[r²SCAN+rVV10 with HSE06 band edges] YScO3 (001) on a GaAs (110) substrate: valence band lineup (YScO3 measured from GaAs) = -2.54 eV, conduction band lineup (YScO3 measured from GaAs) = 2.46 eV
[r²SCAN+rVV10 with HSE06 band edges] Ba4Ta2O9 (10-10) on a ZnTe (110) substrate: valence band lineup (Ba4Ta2O9 measured from ZnTe) = -1.52 eV, conduction band lineup (Ba4Ta2O9 measured from ZnTe) = 2.05 eV
[r²SCAN+rVV10 with HSE06 band edges] PtP2 (100) on a ZnAl2O4 (100) substrate: valence band lineup (PtP2 measured from ZnAl2O4) = 2.99 eV, conduction band lineup (PtP2 measured from ZnAl2O4) = -1.30 eV
[r²SCAN+rVV10 with HSE06 band edges] Ag2ZnSnS4 (001) on an AlP (100) substrate: valence band lineup (Ag2ZnSnS4 measured from AlP) = -0.833 eV, conduction band lineup (Ag2ZnSnS4 measured from AlP) = -1.77 eV
[r²SCAN+rVV10 with HSE06 band edges] I4/mmm Ba3In2O6(001) on P63/mmc GaS(0001): valence band lineup (Ba3In2O6 measured from GaS) = 0.76 eV, conduction band lineup (Ba3In2O6 measured from GaS) = 0.60 eV
[r²SCAN+rVV10 with HSE06 band edges] SnSe (111) [Cmcm] on a MoSe2 (0001) substrate, fit 2: valence band lineup (SnSe measured from MoSe2) = 0.742 eV, conduction band lineup (SnSe measured from MoSe2) = -0.170 eV
[r²SCAN+rVV10 with HSE06 band edges] KYS2 (10-14) on a NaCl (100) substrate: valence band lineup (KYS2 measured from NaCl) = 2.22 eV, conduction band lineup (KYS2 measured from NaCl) = -1.21 eV
[r²SCAN+rVV10 with HSE06 band edges] hexagonal Si3N4 (0001) on a hexagonal BN (0001) substrate, fit 2: valence band lineup (Si3N4 measured from BN) = 0.291 eV, conduction band lineup (Si3N4 measured from BN) = 0.565 eV
[r²SCAN+rVV10 with HSE06 band edges] SnWO4 (010) on a LiNbO2 (0001) substrate: valence band lineup (SnWO4 measured from LiNbO2) = -1.57 eV, conduction band lineup (SnWO4 measured from LiNbO2) = -2.15 eV
[r²SCAN+rVV10 with HSE06 band edges] BaTe (100) on a ScPdSb (110) substrate: valence band lineup (BaTe measured from ScPdSb) = -1.80 eV, conduction band lineup (BaTe measured from ScPdSb) = -0.16 eV
[r²SCAN+rVV10 with HSE06 band edges] Bi12GeO20 (100) on a Ca3VN3 (100) substrate: valence band lineup (Bi12GeO20 measured from Ca3VN3) = -2.17 eV
[r²SCAN+rVV10 with HSE06 band edges] NaBr (110) on an InGaAs2 (112) [zincblende (110)] substrate, fit 3: valence band lineup (NaBr measured from InGaAs2) = -2.82 eV, conduction band lineup (NaBr measured from InGaAs2) = 1.95 eV
[r²SCAN+rVV10 with HSE06 band edges] PbS (100) on a ZnRh2O4 (100) substrate: valence band lineup (PbS measured from ZnRh2O4) = 1.55 eV, conduction band lineup (PbS measured from ZnRh2O4) = -0.944 eV
[r²SCAN+rVV10 with HSE06 band edges] Pbcn AlTaO4(010) on P42/mnm MgF2(100), fit 2: valence band lineup (AlTaO4 measured from MgF2) = 3.16 eV, conduction band lineup (AlTaO4 measured from MgF2) = -1.49 eV
[r²SCAN+rVV10 with HSE06 band edges] cubic ZnS (100) on a Bi2GeO5 (100) substrate: valence band lineup (ZnS measured from Bi2GeO5) = 1.84 eV, conduction band lineup (ZnS measured from Bi2GeO5) = 1.71 eV
[r²SCAN+rVV10 with HSE06 band edges] Pnma LaLuO3(100) on P-4m2 Si3Ge(110) [diamond structure (100)], fit 2: valence band lineup (LaLuO3 measured from Si3Ge) = -3.69 eV, conduction band lineup (LaLuO3 measured from Si3Ge) = 2.04 eV
[r²SCAN+rVV10 with HSE06 band edges] KInTe2 (211) on a ScN (100) substrate: valence band lineup (KInTe2 measured from ScN) = -0.20 eV, conduction band lineup (KInTe2 measured from ScN) = 0.48 eV
[r²SCAN+rVV10 with HSE06 band edges] MgCl2 (0001) on a SnO2 (100) substrate: valence band lineup (MgCl2 measured from SnO2) = 0.03 eV, conduction band lineup (MgCl2 measured from SnO2) = 4.18 eV
[r²SCAN+rVV10 with HSE06 band edges] Al4C3 (0001) on a GaSe (0001) [P6_3/mmc] substrate: valence band lineup (Al4C3 measured from GaSe) = 1.14 eV, conduction band lineup (Al4C3 measured from GaSe) = 1.49 eV
[r²SCAN+rVV10 with HSE06 band edges] BeSe (110) on a PtGeSe (010) substrate: valence band lineup (BeSe measured from PtGeSe) = -0.82 eV, conduction band lineup (BeSe measured from PtGeSe) = 1.62 eV
[r²SCAN+rVV10 with HSE06 band edges] hexagonal Si3N4 (11-20) on a cubic CuI (110) substrate: valence band lineup (Si3N4 measured from CuI) = -1.65 eV, conduction band lineup (Si3N4 measured from CuI) = 1.59 eV
[r²SCAN+rVV10 with HSE06 band edges] cubic ZrO2 (110) on a FeSi (110) substrate: valence band lineup (ZrO2 measured from FeSi) = -2.97 eV, conduction band lineup (ZrO2 measured from FeSi) = 0.57 eV
[r²SCAN+rVV10 with HSE06 band edges] Pnma SnSe(100) on Pnma CuSbS2(001): valence band lineup (SnSe measured from CuSbS2) = 0.739 eV, conduction band lineup (SnSe measured from CuSbS2) = 0.0820 eV
[r²SCAN+rVV10 with HSE06 band edges] Ca4Bi2O (001) on an AlP (100) substrate: valence band lineup (Ca4Bi2O measured from AlP) = 1.47 eV, conduction band lineup (Ca4Bi2O measured from AlP) = 0.13 eV